First-principles data

| compound | space group | theory | result |
|---|---|---|---|
| Ca₅As₄ | Cmce, #64 | r²SCAN+rVV10 | rms displacement at 298 K (Ca, a) 0.097 Å; rms displacement at 298 K (Ca, b) 0.106 Å; rms displacement at 298 K (Ca, c) 0.101 Å; rms displacement at 298 K (As, a) 0.096 Å; rms displacement at 298 K (As, b) 0.096 Å; rms displacement at 298 K (As, c) 0.097 Å |
| Al₂CuIr | Cmme, #67 | r2SCAN | rms displacement at 298 K (Al, a) 0.067 Å; rms displacement at 298 K (Al, b) 0.067 Å; rms displacement at 298 K (Al, c) 0.072 Å |
| VCr₂O₅ | I4₁/amd, #141 | r²SCAN+U | rms displacement at 298 K (Cr, c) 0.069 Å; rms displacement at 298 K (Cr, perpendicular to c) 0.059 Å; rms displacement at 298 K (V, c) 0.060 Å; rms displacement at 298 K (V, perpendicular to c) 0.057 Å; rms displacement at 298 K (O, c) 0.094 Å; rms displacement at 298 K (O, perpendicular to c) 0.076 Å |
| dolomite CaMg(CO3)2 | R-3 | r2SCAN | rms displacement at 298 K (O, c) 0.111 Å; rms displacement at 298 K (O, perpendicular to c) 0.089 Å |
| Sn₃Zr₅B | P6₃/mcm, #193 | r2SCAN | rms displacement at 298 K (Zr, c) 0.068 Å; rms displacement at 298 K (Zr, perpendicular to c) 0.068 Å; rms displacement at 298 K (Sn, c) 0.083 Å; rms displacement at 298 K (Sn, perpendicular to c) 0.067 Å; rms displacement at 298 K (B, c) 0.086 Å; rms displacement at 298 K (B, perpendicular to c) 0.076 Å |
| Al₉NiCa | P6₃/mmc, #194 | r2SCAN | rms displacement at 298 K (Ca, c) 0.105 Å; rms displacement at 298 K (Ca, perpendicular to c) 0.155 Å; rms displacement at 298 K (Ni, c) 0.067 Å; rms displacement at 298 K (Ni, perpendicular to c) 0.086 Å; rms displacement at 298 K (Al, c) 0.089 Å; rms displacement at 298 K (Al, perpendicular to c) 0.095 Å |
| Ca₃Ba₃As₄P₂ | P6̄2m, #189 | r²SCAN+rVV10 | rms displacement at 298 K (Ba, c) 0.100 Å; rms displacement at 298 K (Ba, perpendicular to c) 0.102 Å; rms displacement at 298 K (Ca, c) 0.112 Å; rms displacement at 298 K (Ca, perpendicular to c) 0.107 Å; rms displacement at 298 K (As, c) 0.098 Å; rms displacement at 298 K (As, perpendicular to c) 0.118 Å |
| monoclinic hafnium(IV) fluoride | - | r2SCAN | rms displacement at 298 K (Hf, a) 0.051 Å; rms displacement at 298 K (Hf, b) 0.050 Å; rms displacement at 298 K (Hf, c) 0.051 Å; rms displacement at 298 K (F, a) 0.102 Å; rms displacement at 298 K (F, b) 0.099 Å; rms displacement at 298 K (F, c) 0.098 Å |
| strontium hexahydroxozincate (Sr₂Zn(OH)₆) | P2₁/c, #14 | r2SCAN | rms displacement at 298 K (Sr, a) 0.101 Å; rms displacement at 298 K (Sr, b) 0.091 Å; rms displacement at 298 K (Sr, c) 0.103 Å; rms displacement at 298 K (Zn, a) 0.151 Å; rms displacement at 298 K (Zn, b) 0.125 Å; rms displacement at 298 K (Zn, c) 0.111 Å |
| ErCoC2 | Amm2 | r2SCAN | rms displacement at 298 K (Er, a) 0.062 Å; rms displacement at 298 K (Er, b) 0.064 Å; rms displacement at 298 K (Er, c) 0.064 Å; rms displacement at 298 K (Co, a) 0.074 Å; rms displacement at 298 K (Co, b) 0.053 Å; rms displacement at 298 K (Co, c) 0.056 Å |
| InPdCa | Pnma, #62 | r2SCAN | rms displacement at 298 K (Ca, a) 0.107 Å; rms displacement at 298 K (Ca, b) 0.112 Å; rms displacement at 298 K (Ca, c) 0.107 Å; rms displacement at 298 K (Pd, a) 0.110 Å; rms displacement at 298 K (Pd, b) 0.106 Å; rms displacement at 298 K (Pd, c) 0.105 Å |
| Zr₃Ba₂O₈ | C2/m, #12 | r2SCAN | rms displacement at 298 K (O, a) 0.092 Å; rms displacement at 298 K (O, b) 0.090 Å; rms displacement at 298 K (O, c) 0.088 Å |